When CuPN<sub>2</sub> (100) covered by Tl (0001) is calculated with r2SCAN+rVV10 with HSE06 band edges (remark: this method failed a lab check: a barrier's change between two metals on one substrate), the electron barrier is 2.13 eV and the hole barrier is 1.16 eV. We ran r2SCAN+rVV10 with HSE06 band edges on YNbO<sub>4</sub> (010) covered by AuSn (0001) (remark: this method failed a lab check: a barrier's change between two metals on one substrate) and found that its electron barrier is 0.836 eV and its hole barrier is 4.35 eV. When Pr<sub>2</sub>O<sub>2</sub>Te (101) covered by PtGe (001) is calculated with r2SCAN+rVV10 with HSE06 band edges (remark: this method failed a lab check: a barrier's change between two metals on one substrate; 4f levels left out), the electron barrier is 1.62 eV and the hole barrier is 0.63 eV. We ran r2SCAN+rVV10 with HSE06 band edges on ML HfSe<sub>2</sub>/CoSi<sub>2</sub> (110) (remark: this method failed a lab check: a barrier's change between two contacts, against spectra) and found that its electron barrier is 0.313 eV and its hole barrier is 0.823 eV. We ran r2SCAN with HSE06 band edges on the Mg/H-terminated diamond (100) interface (remark: this method failed its lab check) and found that its electron barrier is 4.74 eV and its hole barrier is 0.56 eV. We ran r2SCAN with HSE06 band edges on the Ti<sub>5</sub>Si<sub>3</sub>/H-terminated diamond (100) interface (remark: this method failed its lab check) and found that its electron barrier is 4.86 eV and its hole barrier is 0.43 eV. We ran r2SCAN with hybrid band edges on 4H-SiC covered by a-Si<sub>0.6</sub>Al<sub>0.4</sub>O<sub>1.8</sub> (remark: a learned potential made the glass; this method failed a lab check: barrier for electrons) and found that its electron barrier is 2.06 eV. When Co (0001) bonded to CaO (110) (rock salt type) is calculated with r2SCAN+rVV10 with HSE06 band edges, the electron barrier is 2.00 eV. When NiAl(110) on TiO2-ended SrTiO3(001) (cubic perovskite structure) is calculated with r2SCAN+rVV10 with HSE06 band edges, the electron barrier is 0.198 eV. When the Ba/ZnS (001) interface is calculated with r2SCAN with HSE06 band edges (remark: this method failed a lab check: a barrier's change between two contacts on one III–V crystal; this method failed a lab check: a barrier's change between two nitrides or other such compounds on Si or Ge), the electron barrier is 0.874 eV and the hole barrier is 2.48 eV. We ran r2SCAN+rVV10 with HSE06 band edges on W (110) bonded to MgO (001) (rock salt type) and found that its electron barrier is 3.25 eV. We ran r2SCAN+rVV10 with HSE06 band edges on TiN (001) bonded to Sc<sub>2</sub>Si<sub>2</sub>O<sub>7</sub> (110) (thortveitite type) and found that its electron barrier is 1.40 eV. We ran r2SCAN+rVV10 with HSE06 band edges on P6/mmm LaGa2(0001) on R-3c Cr2O3(0001) (remark: this method failed a lab check: a barrier's change between two metals on one substrate) and found that its electron barrier is 0.77 eV and its hole barrier is 3.77 eV. When Te (10-10) covered by TaO<sub>2</sub> (110) is calculated with r2SCAN+rVV10 with HSE06 band edges (remark: this method failed a lab check: a barrier's change between two metals on one substrate), the electron barrier is 0.478 eV and the hole barrier is -0.0663 eV. When the Co<sub>2</sub>Si/ZnO (0001) interface is calculated with r2SCAN with HSE06 band edges (remark: this method failed its lab check), the electron barrier is -0.50 eV and the hole barrier is 2.99 eV. When ThO<sub>2</sub> (111) covered by Ir<sub>2</sub>P (111) is calculated with r2SCAN+rVV10 with HSE06 band edges (remark: this method failed a lab check: a barrier's change between two metals on one substrate), the electron barrier is 2.56 eV and the hole barrier is 3.47 eV.